Formula	Space group	Method	Remark	Energy barrier for dissociating gaseous H2O on the surface (r²SCAN) [eV]	r²SCAN barrier height ΔE‡ for dissociating adsorbed H2O [eV]	Energy of the H2O dissociation transition state with the r2SCAN functional [eV]	Final-state energy for H2O dissociation onto adjacent sites (r2SCAN) [eV]
rhombohedral C2Pb2Zr3 (0001) surface	R-3m	DFT (r2SCAN)	on (0001), next to Pb	1.44	1.54	1.44	1.05